Computed values

cubic HfNbRu2 [Fm-3m, cubic] | r2SCAN | number of 5d electrons per hafnium atom in filled states 2.9 | DOS-weighted average of E − E_F over occupied Hf 5d states -3.57 eV | number of 4d electrons per niobium atom in filled states 4.0 | DOS-weighted average of E − E_F over occupied Nb 4d states -3.50 eV | number of 4d electrons per ruthenium atom in filled states 7.3 | DOS-weighted average of E − E_F over occupied Ru 4d states -3.45 eV
rhombohedral Ag4PbP10 [R3m, rhombohedral] | r2SCAN | number of 4d electrons per silver atom in filled states 9.8 | normalized first moment of the occupied Ag 4d projected density of states about the VBM -4.53 eV | number of 6s electrons per lead atom in filled states 1.9 | normalized first moment of the occupied Pb 6s projected density of states about the VBM -8.14 eV | number of 6p electrons per lead atom in filled states 2.0 | normalized first moment of the occupied Pb 6p projected density of states about the VBM -3.10 eV
orthorhombic La4Ni3Ir [Pmm2, orthorhombic] | r2SCAN | number of 5d electrons per iridium atom in filled states 8.0 | DOS-weighted average of E − E_F over occupied Ir 5d states -2.49 eV
monoclinic ordered Ag2In2.5Ga0.5 [C2/m, monoclinic] | r2SCAN | number of 4d electrons per silver atom in filled states 9.8 | DOS-weighted average of E − E_F over occupied Ag 4d states -5.22 eV | number of 5s electrons per indium atom in filled states 1.3 | DOS-weighted average of E − E_F over occupied In 5s states -4.97 eV | number of 5p electrons per indium atom in filled states 2.0 | DOS-weighted average of E − E_F over occupied In 5p states -3.48 eV